Calculated properties

DFT (r2SCAN) predicts that Cu3(P2O7)2 [P21/c] has a normalized volume derivative of the magnetic moment, (V/M)(dM/dV) of -2.91 and an incompressibility K of 35.0 GPa.
r2SCAN+rVV10 predicts that RbLaIn2Cl6 [R3] has a ΔE(VB1–VB2) of 0.22 eV.
DFT (r2SCAN) predicts that the (301) surface of Fe2NiB [I-4] has an E_surf of 2.58 J/m².
DFT (r2SCAN) predicts that Fe2Co3Si [P-3m1] has a maximum local magnetic moment of 3.11 μ_B, a volume magnetization μ0M of 1.89 T, an absolute value of the spin polarization at EF of 34 % and an energy gain of the FM state over the most stable alternative spin configuration of 108 meV per magnetic atom.